According to r2SCAN meta-GGA, LiAg2SbS4 (space group No. 82) (uniaxially strained by -0.5% along [110]) has a lowest optical phonon at the zone centre (negative if imaginary) of 27.65 cm⁻¹.
According to SevenNet-l3i5 (machine-learned potential), Sn5SSe3Te (space group No. 160) has a lowest optical phonon at the zone centre (negative if imaginary) of 30.58 cm⁻¹.
At the PET-OMat-S (machine-learned potential) level, VNb3C2N2 (space group No. 123) shows a lowest optical phonon at the zone centre (negative if imaginary) of -155.8 cm⁻¹.
According to PBE0, Ba2CrSbO6 (space group No. 225) ((111)-plane biaxial strain: -0.75%) has a lowest optical phonon at the zone centre (negative if imaginary) of 131.7 cm⁻¹.
At the PET-OMat-S+D3(BJ) (machine-learned potential) level, CdHgZn3S5 (space group No. 160) shows a lowest optical phonon at the zone centre (negative if imaginary) of 27.18 cm⁻¹.
According to HSE06 hybrid DFT, Ni2Al (space group Cmc21) has a lowest optical phonon at the zone centre (negative if imaginary) of 85.63 cm⁻¹.
At the BEEF-vdW level, CS14 (space group No. 166) (at p = 4.5 GPa) shows a lowest optical phonon at the zone centre (negative if imaginary) of 35.79 cm⁻¹.
According to HSEsol, NiAl (space group No. 198) has a lowest optical phonon at the zone centre (negative if imaginary) of 171.7 cm⁻¹.
According to r2SCAN meta-GGA, Ag2Rh5 (space group I4/mmm) (+3% uniaxial strain along [001], other dimensions held) has a lowest optical phonon at the zone centre (negative if imaginary) of 56.28 cm⁻¹.
According to HSE06 hybrid DFT, BaNi2Si2O7 (space group No. 139) (remark: not the ground state) has a lowest optical phonon at the zone centre (negative if imaginary) of -320.7 cm⁻¹.
At the HSE06 hybrid DFT level, L12 TiPd3 shows a lowest optical phonon at the zone centre (negative if imaginary) of 127.0 cm⁻¹.
According to r2SCAN meta-GGA, WO3 (space group No. 221) ((111)-plane biaxial strain: +3.6%) has a lowest optical phonon at the zone centre (negative if imaginary) of -380.6 cm⁻¹.
At the HSE06 hybrid DFT level, Ti2Mo (space group I4/mmm) shows a lowest optical phonon at the zone centre (negative if imaginary) of 131.6 cm⁻¹.
According to optB88-vdW, ZrNbN2 (space group No. 123) has a lowest optical phonon at the zone centre (negative if imaginary) of 153.0 cm⁻¹.
At the PET-OMat-S (machine-learned potential) level, NiAs-type BaO (space group P63/mmc) (+2.4% uniaxial strain along [1-100]) shows a lowest optical phonon at the zone centre (negative if imaginary) of 76.65 cm⁻¹.
At the r2SCAN meta-GGA level, Cu2GaAlSeS3 (space group No. 1) shows a lowest optical phonon at the zone centre (negative if imaginary) of 75.36 cm⁻¹.
At the EAM (force field) level, MgPt5 (space group Cmmm) (+0.75% uniaxial strain along [100]) shows a lowest optical phonon at the zone centre (negative if imaginary) of 83.48 cm⁻¹.
At the HSE06 hybrid DFT level, NiCu2 (space group P-3m1) shows a lowest optical phonon at the zone centre (negative if imaginary) of 101.2 cm⁻¹.
According to PET-OMAD-S (machine-learned potential), chalcopyrite MgGeP2 has a lowest optical phonon at the zone centre (negative if imaginary) of 96.75 cm⁻¹.
At the r2SCAN meta-GGA level, SnCdHgZnS4 (space group No. 6) shows a lowest optical phonon at the zone centre (negative if imaginary) of 28.24 cm⁻¹, a mean electronic relative permittivity of 5.772 and a long-wavelength refractive index (mean over directions) of 2.403.
According to rVV10, C2INO (space group P-1) has a lowest optical phonon at the zone centre (negative if imaginary) of 33.97 cm⁻¹.
At the GGA-PBEsol level, pyrochlore Lu2Ti2O7 (uniaxially strained by +1% along [001]) shows a lowest optical phonon at the zone centre (negative if imaginary) of -39.95 cm⁻¹, a mean electronic relative permittivity of 6.095, a long-wavelength refractive index (mean over directions) of 2.469 and a birefringence (extraordinary less ordinary index) of 0.011.
At the PET-OMat-S (machine-learned potential) level, LuAgPb (space group No. 186) shows a lowest optical phonon at the zone centre (negative if imaginary) of 54.27 cm⁻¹.
According to HSE06 hybrid DFT, NbTaV (space group No. 74) (+1.5% [100]/[001] shear strain) has a lowest optical phonon at the zone centre (negative if imaginary) of 102.5 cm⁻¹.
According to GGA-PBEsol, NaK2OCl (space group No. 127) has a lowest optical phonon at the zone centre (negative if imaginary) of -26.09 cm⁻¹, a mean electronic relative permittivity of 2.853 and a long-wavelength refractive index (mean over directions) of 1.689.
According to HSE06 hybrid DFT, NbFePt2 (space group No. 123) has a lowest optical phonon at the zone centre (negative if imaginary) of 92.52 cm⁻¹.
According to DFT-LDA, LuCuO2 (space group No. 166) has a lowest optical phonon at the zone centre (negative if imaginary) of 112.2 cm⁻¹, a mean electronic relative permittivity of 5.233, a long-wavelength refractive index (mean over directions) of 2.288 and a birefringence (extraordinary less ordinary index) of -0.148.
According to GGA-PBEsol, NbW3 (space group No. 123) has a lowest optical phonon at the zone centre (negative if imaginary) of 129.6 cm⁻¹, a resistivity from phonons at 300 K (in the basal plane) of 3.820 μΩ cm, a resistivity from phonons at 300 K (along c) of 3.909 μΩ cm, an electron-phonon coupling constant λ of 0.202 and an electrons' mean free path at 300 K of 23.84 nm.
At the GGA-PBEsol level, ordered La3As1.5P0.5 (space group No. 8) (uniaxially strained by +1% along [100]) shows a lowest optical phonon at the zone centre (negative if imaginary) of 61.58 cm⁻¹.
According to GGA-PBEsol, MgAu2SiSe4 (space group No. 121) has a lowest optical phonon at the zone centre (negative if imaginary) of -31.60 cm⁻¹.
At the HSE06 hybrid DFT level, NaBaLaCl6 (space group P3) shows a lowest optical phonon at the zone centre (negative if imaginary) of 65.58 cm⁻¹.
According to EAM (force field), Au2Ag3 (space group No. 166) has a lowest optical phonon at the zone centre (negative if imaginary) of 32.22 cm⁻¹.